## breithauptite (nickel antimonide) (space group P6₃/mmc)
DFT (PBE) results
cell volume V: 70.49 Å³
number of atoms in the cell: 4

## CoPt2Ni4 (space group C2/m)
MACE-MPA-0 (machine-learned potential) results
cell volume V: 175.3 Å³
number of atoms in the cell: 14

## CsLaSe₂ (space group R3̄m)
HSE06 hybrid DFT results
cell volume V (hexagonal axes, Z = 3): 436.4 Å³
volume per atom: 36.37 Å³

## sodium scandium tetrafluoride (space group R3̄m)
SevenNet-0 (machine-learned potential) results
cell volume V (hexagonal axes, 18 atoms): 228.6 Å³